First-principles data

r2SCAN+rVV10 predicts that trigonal Cs2CoSeSF (space group P3m1) (remark: doubtful: it includes the strain energy of another functional's geometry) has an energy of mixing from Cs2CoS2F and Cs2CoSe2F in the P-3m1 structure of 2.642 meV/atom.